We ran r²SCAN+DMFT at 600 K on monoclinic O6Ru2Ti (P21/c) (double counting: following, bands: r2scan, kelvin: 600) and found that its sensitivity of the electrical resistivity to a factor-of-ten decrease in the assumed scattering rate is 34 % and its electronic contribution to the thermal conductivity of the paramagnetic phase at 600 K (DMFT) is 7.1 W m⁻¹ K⁻¹.